First-principles data

- NaAs [P2_1/c, No. 14]: r²SCAN highest polar longitudinal frequency 233 cm-1
- non-crystalline Co51Ni30B19: r²SCAN (remark: a learned potential made the glass) density 8.398 g/cm³, mean coordination 12.035, mean bond length 2.399 Å, formation energy 0.020 eV/atom
- Fe5Ti [Cmmm, No. 65]: r²SCAN shear modulus 51 GPa
- tetragonal spinel NbZnLiO4 [P4_322, No. 95]: r²SCAN highest phonon frequency 835 cm-1, highest longitudinal phonon frequency at gamma 835 cm-1, mean phonon frequency 363 cm-1, Debye temperature of the mean phonon frequency 696 K, widest phonon gap 14 cm-1, zero point energy 67.5 meV/atom
- KNa2CuF8 [P-1]: r²SCAN hole mass (along b) 7.2 m_e, hole mass (at 19° from the normal to the ab plane) 40 m_e
- Zn3Al24O40 [Cm]: r²SCAN magnetisation 0.037 T, spin polarisation at Fermi level -66 %
- AgTl2I3 [R-3, No. 148]: r²SCAN and r²SCAN+rVV10 highest polar longitudinal frequency 134 cm-1
- rhombohedral SnSb2Te4(0001) grown on orthorhombic Ca2Ge(100): r²SCAN+rVV10 work of separation 1.27 J/m², shortest distance across 2.69 Å, interface dipole 2.15 eV
- AuLaO2 [Pnnm, No. 58], +1.5% biaxial strain in (010), no Poisson relaxation: HSE06 (remark: doubtful) hole mass (harmonic mean over directions) 0.732 m_e
- SnGa2Te [I-42d, No. 122], T/K = 600: r²SCAN+rVV10 lattice thermal conductivity (a) 4.3 W/(m K), lattice thermal conductivity (b) 4.3 W/(m K), lattice thermal conductivity (c) 3.8 W/(m K)
- molybdenite (MoS2) [P6_3/mmc, No. 194], Mo vacancy (V_Mo): r²SCAN transition level above valence band (0/-1) 0.05 eV, transition level above valence band (-1/-2) 0.49 eV
- Ca2Al2Te5 [P-3m1]: rev-vdW-DF2 hole mass (harmonic mean over directions) 0.431 m_e
- Y4AsSe3 [P6_3/mmc, No. 194]: PBEsol energy of formation -1.78 eV/atom
- CuYOSe [P4/nmm, No. 129], Y-site Zr (Zr_Y), in the growth environment that most promotes this defect: r²SCAN with HSE06 band edges formation energy with Fermi level in mid gap 0.79 eV
- Zn2NaRbP2 [P-3m1, No. 164], Na vacancy (V_Na), in the growth environment that most promotes this defect: r²SCAN with HSE06 band edges formation energy with Fermi level in mid gap 0.67 eV
- Zn3PtSr2 [Fmmm, No. 69]: r²SCAN resistivity times mean free path along worst axis 29.7 ×10⁻¹⁶ Ω m²